DFT results

Within PBEsol, elpasolite cesium silver indium chloride is found to have a volume of the unit cell of 1119 Å³ and a number of atoms in the cell of 40.

cubic zinc thiogallate (ZnGa$_2$S$_4$) [#227] was studied in r2SCAN, where its volume of the unit cell equals 1042 Å³ and its number of atoms in the cell equals 56.

monoclinic ZnFe$_2$Al$_2$O$_7$ [#15] was studied in PBE+U, where its conventional cell volume (48 atoms) equals 611.5 Å³.

Within PET-OMat-S+D3(BJ) (machine-learned potential), B4N3P [Imm2] is found to have a cell volume V of 169.8 Å³ and a number of formula units Z of 2.

Within PBEsol, orthorhombic Pd$_4$ZnCuAl$_2$ [#65] is found to have a volume of the unit cell of 218.0 Å³, a number of atoms in the cell of 16 and a volume per atom of 13.62 Å³.

Within BEEF-vdW, MgPb3S3Se [R3m] is found to have a volume of the unit cell (hexagonal axes, 24 atoms) of 622.8 Å³.

cubic Al$_3$GaAs$_4$ [#215] was studied in r2SCAN, where its conventional cell volume equals 183.5 Å³ and its number of formula units Z equals 1.

Within vdW-DF, orthorhombic Pd$_4$Sn [#65] is found to have a cell volume of 190.9 Å³, a number of formula units Z of 2 and a volume per atom of 19.09 Å³.

trigonal Ta$_3$Nb$_3$C$_4$ [#156] was studied in MACE-MPA-0 (machine-learned potential), where its unit cell volume equals 258.1 Å³ and its number of formula units Z equals 2.

Within PBE, Hg2Ge [Fm-3m] is found to have a unit cell volume of 308.2 Å³ and a number of formula units Z of 4.

triclinic TiRhPtPd [#2] was studied in PBEsol, where its unit cell volume equals 57.13 Å³, its number of atoms in the cell equals 4 and its volume per atom equals 14.28 Å³.

hexagonal niobium monoselenide (NbSe) [#187] was studied in OFR2, where its unit cell volume (Z = 1) equals 35.10 Å³.

cubic Al$_3$InSe$_4$ [#221] was studied in r2SCAN, where its unit-cell volume equals 172.9 Å³ and its number of formula units Z equals 1.

triclinic C$_7$H$_{11}$N$_3$O$_2$S [#2] was studied in r²SCAN+rVV10, where its unit-cell volume equals 445.4 Å³ and its number of atoms in the cell equals 48.

Within HSE06, orthorhombic PtNi$_7$B$_4$ [#35] is found to have a volume of the unit cell of 216.0 Å³ and a number of formula units Z of 2.

cubic calcium indate (CaIn$_2$O$_4$) [#227] was studied in r²SCAN+D3(BJ), where its cell volume V equals 792.3 Å³ and its number of atoms in the cell equals 56.